DFT results

With r2SCAN+rVV10, we obtain for C2H4N5NaO6 (C2/c) a cell volume (72 atoms) of 770.4 Å³ and a volume per atom of 10.70 Å³.

With r2SCAN+rVV10, we obtain for Li2HgSnSe4 (Pmn21) a unit cell volume of 414.6 Å³ and a number of formula units Z of 2.

Calculations on ZnCu2GeSeS3 (Cm) with r2SCAN yield a unit cell volume (Z = 2) of 308.5 Å³.

With r2SCAN+rVV10, we obtain for IrSF (P3m1) a unit cell volume of 45.74 Å³ and a number of atoms in the cell of 3.

With r2SCAN+rVV10, we obtain for vacancy-ordered double perovskite rubidium hexachlorozirconate (Fm-3m) a volume of the unit cell (36 atoms) of 1018 Å³ and a volume per atom of 28.29 Å³.

Calculations on BaSbSe2F (P2_1/c) with rVV10 yield a unit cell volume (20 atoms) of 563.9 Å³ and a volume per atom of 28.19 Å³.

With r2SCAN+rVV10, we obtain for InBiTe2 (R-3m) a unit-cell volume (hexagonal axes) of 393.6 Å³, a number of atoms in the cell of 12 and a volume per atom of 32.80 Å³.

Calculations on Li3MoF6 (R32) with r2SCAN+U yield a cell volume (hexagonal axes) of 645.6 Å³ and a number of atoms in the cell of 60.

Calculations on SrCaO4 (C2) with r2SCAN yield a volume of the conventional unit cell of 166.2 Å³, a number of formula units Z of 2 and a volume per atom of 13.85 Å³.

Calculations on cesium cobalt trichloride (CsCoCl3) (P6_3/mmc) with PET-OMat-S (machine-learned potential) yield a unit cell volume of 284.6 Å³, a number of atoms in the cell of 10 and a volume per atom of 28.46 Å³.

With optB86b-vdW, we obtain for chalcopyrite cadmium tin phosphide (I-42d) a unit cell volume of 409.8 Å³ and a number of atoms in the cell of 16.

Calculations on W2CrReO12 (I4/mmm) with PET-OMat-S (machine-learned potential) yield a volume of the conventional unit cell of 445.5 Å³ and a number of formula units Z of 2.

With r2SCAN, we obtain for FeTa3Zr2 (R-3m) a cell volume V (hexagonal axes, Z = 3) of 337.3 Å³ and a volume per atom of 18.74 Å³.

Calculations on cubic strontium fluoride with PBE yield a unit cell volume (Z = 4) of 201.7 Å³.

Calculations on magnesium metagermanate (MgGeO3) (P2_1/m) with MACE-MPA-0+D3(BJ) (machine-learned potential) yield a cell volume of 122.7 Å³ and a number of atoms in the cell of 10.

Calculations on discandium carbide (Sc2C) (P-3m1) with r2SCAN yield a conventional cell volume (3 atoms) of 54.11 Å³.

Calculations on CuRbC2 (P4/mmm) with r2SCAN yield a unit cell volume (4 atoms) of 99.44 Å³.

With r2SCAN, we obtain for AlCuZn2Ca2 (Cmcm) a unit cell volume (Z = 4) of 461.4 Å³.

Calculations on Y4As2Se3 (C2) with r2SCAN+rVV10 yield a volume of the conventional unit cell of 2884 Å³ and a number of atoms in the cell of 108.

With PET-OMat-S (machine-learned potential), we obtain for Al3ScC3 (P6_3/mmc) a unit cell volume of 164.1 Å³ and a number of atoms in the cell of 14.

Calculations on CdLi4Na2Cl8 (I4/mmm) with PBE yield a unit cell volume of 630.8 Å³, a number of atoms in the cell of 30 and a volume per atom of 21.03 Å³.

Calculations on SrInGe (Pnma) with PBEsol yield a cell volume V (12 atoms) of 314.1 Å³.

With BLYP, we obtain for chromium monosilicide (CrSi) (P2_13) a unit-cell volume of 101.5 Å³ and a number of atoms in the cell of 8.

With MACE-MPA-0 (machine-learned potential), we obtain for ScKSSe (R3m) a conventional cell volume (hexagonal axes) of 299.1 Å³ and a number of atoms in the cell of 12.